intermetallic Sr2CaRh4Sn3 (#115) | DFT (r2SCAN) | R(450 nm): 49 % | R(550 nm): 50 % | R(633 nm): 51 % | R(650 nm): 51 %
Sr3YSe4 (Cmmm) | r²SCAN+rVV10 | R(450 nm): 14 % | R(550 nm): 9 % | R(633 nm): 6 % | R(650 nm): 5 %
Ba4CaLa3Te8 (R-3m) | r²SCAN+rVV10 | R(450 nm): 22 % | R(550 nm): 14 % | R(633 nm): 10 % | R(650 nm): 10 %
palladium platinum boride (PdPt2B) (#63) | DFT (r2SCAN) | R(450 nm): 51 % | R(550 nm): 58 % | R(633 nm): 62 % | R(650 nm): 63 %
intermetallic Cu3Ag (#12) | DFT (r2SCAN) | R(450 nm): 58 % | R(550 nm): 67 % | R(633 nm): 76 % | R(650 nm): 79 %
intermetallic Zr2PdZn (#139) | DFT (r2SCAN) | R(450 nm): 42 % | R(550 nm): 53 % | R(633 nm): 65 % | R(650 nm): 66 %
ScPd3Au2 (Cmmm) | DFT (r2SCAN) | R(450 nm): 51 % | R(550 nm): 52 % | R(633 nm): 51 % | R(650 nm): 51 %
Cu4Ca2GeSb3 (#115) | DFT (r2SCAN) | R(450 nm): 44 % | R(550 nm): 39 % | R(633 nm): 40 % | R(650 nm): 42 %
iridium indium boride (Ir2InB) (#44) | DFT (r2SCAN) | R(450 nm): 46 % | R(550 nm): 51 % | R(633 nm): 51 % | R(650 nm): 51 %
intermetallic Ba2Rh3PdBi4 (#115) | r²SCAN+rVV10 | R(450 nm): 31 % | R(550 nm): 42 % | R(633 nm): 51 % | R(650 nm): 52 %
intermetallic ScMnPd2 (#225) | DFT (r2SCAN) | R(450 nm): 34 % | R(550 nm): 34 % | R(633 nm): 37 % | R(650 nm): 43 %
calcium platinum arsenide (Ca2Pt6As) (#12) | DFT (r2SCAN) | R(450 nm): 52 % | R(550 nm): 54 % | R(633 nm): 61 % | R(650 nm): 62 %
gold germanide (AuGe) (#194) | DFT (r2SCAN) | R(450 nm): 72 % | R(550 nm): 80 % | R(633 nm): 78 % | R(650 nm): 78 %
intermetallic Sc4Rh2Ir (#166) | DFT (r2SCAN) | R(450 nm): 40 % | R(550 nm): 48 % | R(633 nm): 59 % | R(650 nm): 60 %
vanadium chromium boride (VCrB2) (#38) | DFT (r2SCAN) | R(450 nm): 45 % | R(550 nm): 51 % | R(633 nm): 56 % | R(650 nm): 57 %
intermetallic Pt4Ag3 (#8) | DFT (r2SCAN) | R(450 nm): 61 % | R(550 nm): 66 % | R(633 nm): 68 % | R(650 nm): 68 %
holmium nickel arsenide (HoNi4As2) (#136) | DFT (r2SCAN) | R(450 nm): 44 % | R(550 nm): 47 % | R(633 nm): 53 % | R(650 nm): 53 %
intermetallic ZrPd2Pt (#63) | DFT (r2SCAN) | R(450 nm): 57 % | R(550 nm): 59 % | R(633 nm): 54 % | R(650 nm): 53 %
lanthanum copper arsenide (LaCuAs) (#194) | DFT (r2SCAN) | R(450 nm): 36 % | R(550 nm): 45 % | R(633 nm): 47 % | R(650 nm): 48 %
Ca5Au2Zn (I4/mcm) | DFT (r2SCAN) | R(450 nm): 73 % | R(550 nm): 75 % | R(633 nm): 71 % | R(650 nm): 72 %
intermetallic Ti3In2Al (#123) | DFT (r2SCAN) | R(450 nm): 47 % | R(550 nm): 49 % | R(633 nm): 51 % | R(650 nm): 50 %
calcium rhodium aluminum silicide (Ca3RhAl3Si2) (#189) | DFT (r2SCAN) | R(450 nm): 43 % | R(550 nm): 50 % | R(633 nm): 47 % | R(650 nm): 46 %
intermetallic ZrPd2Zn2 (#12) | DFT (r2SCAN) | R(450 nm): 50 % | R(550 nm): 56 % | R(633 nm): 57 % | R(650 nm): 57 %
Rb2Pt2Cd (R-3m) | r²SCAN+rVV10 | R(450 nm): 28 % | R(550 nm): 40 % | R(633 nm): 43 % | R(650 nm): 43 %
Sc4CBr4Cl (#12) | r²SCAN+rVV10 | R(450 nm): 15 % | R(550 nm): 24 % | R(633 nm): 31 % | R(650 nm): 30 %
SrMg2Au4 (I4/mmm) | DFT (r2SCAN) | R(450 nm): 63 % | R(550 nm): 66 % | R(633 nm): 63 % | R(650 nm): 63 %
intermetallic YPd4In8 (#139) | DFT (r2SCAN) | R(450 nm): 57 % | R(550 nm): 60 % | R(633 nm): 60 % | R(650 nm): 61 %
intermetallic SrNi2RuGa4 (#166) | DFT (r2SCAN) | R(450 nm): 42 % | R(550 nm): 50 % | R(633 nm): 58 % | R(650 nm): 59 %
intermetallic TiNbMnCo (#99) | DFT (r2SCAN) | R(450 nm): 60 % | R(550 nm): 56 % | R(633 nm): 56 % | R(650 nm): 56 %
intermetallic Au4Ga3Sn (#25) | DFT (r2SCAN) | R(450 nm): 78 % | R(550 nm): 78 % | R(633 nm): 78 % | R(650 nm): 78 %
vanadium chromium manganese silicide (VCrMnSi) (#216) | DFT (r2SCAN) | R(450 nm): 57 % | R(550 nm): 53 % | R(633 nm): 52 % | R(650 nm): 51 %
AuTiS2 (R-3m) | DFT (r2SCAN) | R(450 nm): 26 % | R(550 nm): 35 % | R(633 nm): 32 % | R(650 nm): 32 %